DFT results

Within DFT (r2SCAN), LiPr2Ni2 (#127) is found to have a unit cell volume of 218.1 Å³ and a number of atoms in the cell of 10.

Ba2La2Sb3 (#199) was studied in DFT (r2SCAN), where its unit cell volume equals 1024 Å³ and its number of atoms in the cell equals 28.

GdCo2Ge2 (I4/mmm) was studied in MACE-MPA-0 (machine-learned potential) (remark: not the ground state), where its volume of the conventional unit cell equals 161.7 Å³, its number of formula units Z equals 2 and its volume per atom equals 16.17 Å³.

Sc2RuPt (P4/mmm) was studied in PET-OMat-S (machine-learned potential), where its volume of the unit cell (Z = 1) equals 68.67 Å³ and its volume per atom equals 17.17 Å³.

Within DFT (PBEsol), RbLuS2 (#166) is found to have a unit cell volume (hexagonal axes, Z = 3) of 303.9 Å³ and a volume per atom of 25.32 Å³.

Within r2SCAN+rVV10, Lu2CI2 (#164) is found to have a volume of the conventional unit cell of 126.1 Å³ and a number of atoms in the cell of 5.

Within PET-OMat-S (machine-learned potential), BaAg2GeSi (#107) is found to have a volume of the conventional unit cell (10 atoms) of 228.5 Å³.

Within r2SCAN+rVV10, Ti2PbC (#194) is found to have a unit cell volume (Z = 2) of 123.3 Å³ and a volume per atom of 15.41 Å³.

Within rev-vdW-DF2, Zr2WSi2 (#127) is found to have a volume of the unit cell (Z = 2) of 169.7 Å³.

Within vdW-DF-cx, NaGeBr3 (#148) is found to have a volume of the unit cell (hexagonal axes, 30 atoms) of 900.0 Å³.

Within DFT (PBEsol), Ga4Sb3P (P-43m) is found to have a unit cell volume of 210.1 Å³, a number of atoms in the cell of 8 and a volume per atom of 26.26 Å³.

Within DFT (r2SCAN), BaBeGe2Te6 (P1) is found to have a unit-cell volume (10 atoms) of 332.7 Å³.

Within DFT (PBE), Ni3Sn2Sb2 (#12) is found to have a unit cell volume of 261.3 Å³, a number of atoms in the cell of 14 and a volume per atom of 18.66 Å³.

Within hybrid DFT (HSE06), Bi8In3IrTa4O28 (#1) is found to have a unit-cell volume (Z = 1) of 628.8 Å³ and a volume per atom of 14.29 Å³.

Sc2Ti4O11 (#12) was studied in DFT (r2SCAN), where its cell volume equals 400.8 Å³, its number of formula units Z equals 2 and its volume per atom equals 11.79 Å³.

Within DFT (PBEsol), AlWN3 (P21/m) is found to have a unit cell volume of 128.3 Å³, a number of atoms in the cell of 10 and a volume per atom of 12.83 Å³.

Na2PbNiO4 (#24) was studied in r2SCAN+U, where its cell volume equals 1880 Å³, its number of atoms in the cell equals 160 and its volume per atom equals 11.75 Å³.

Hf5Al2C3 (#166) was studied in DFT (PBE), where its volume of the conventional unit cell (hexagonal axes) equals 478.3 Å³, its number of formula units Z equals 3 and its volume per atom equals 15.94 Å³.

RbSbTe2 (R3m) was studied in DFT (r2SCAN), where its cell volume (hexagonal axes) equals 454.0 Å³ and its number of atoms in the cell equals 12.

Within r2SCAN+rVV10, CrMnAsF (Pmmn) is found to have a volume of the conventional unit cell (56 atoms) of 826.6 Å³.

Within PBE+D3(BJ), BiPF10 (#2) is found to have a volume of the unit cell (12 atoms) of 181.4 Å³.

Within DFT (r2SCAN), Y3CuSnS7 (#173) is found to have a unit cell volume of 513.9 Å³ and a number of formula units Z of 2.

Within MACE-MPA-0+D3(BJ) (machine-learned potential), Rh3P3I5Cl (#157) is found to have a conventional cell volume (12 atoms) of 301.4 Å³.

Within optB86b-vdW, lithium gallium oxide (#33) is found to have a volume of the conventional unit cell of 174.7 Å³ and a number of atoms in the cell of 16.

AlIn3Te4 (Pm-3m) was studied in DFT (PBEsol), where its unit-cell volume (8 atoms) equals 224.2 Å³.

NaGa2I8 (#12) was studied in r2SCAN+rVV10, where its cell volume V equals 877.8 Å³ and its number of atoms in the cell equals 22.

Rb2FeI4 (#4) was studied in r2SCAN+U+rVV10, where its unit cell volume (14 atoms) equals 601.3 Å³ and its volume per atom equals 42.95 Å³.

Within DFT (r2SCAN), Na3F5 (#164) is found to have a cell volume (Z = 1) of 105.6 Å³.

RbMnSb (#129) was studied in r2SCAN+rVV10, where its volume of the unit cell (6 atoms) equals 187.4 Å³ and its volume per atom equals 31.23 Å³.

Within PBE+U, BaAgFeF6 (#163) is found to have a conventional cell volume of 321.3 Å³ and a number of formula units Z of 2.

Ti2CN (P4/mmm) was studied in PET-OMat-S (machine-learned potential), where its volume of the unit cell equals 39.52 Å³ and its number of formula units Z equals 1.

Within DFT (r2SCAN), AlB2-type niobium diboride is found to have a unit cell volume (Z = 1) of 27.69 Å³.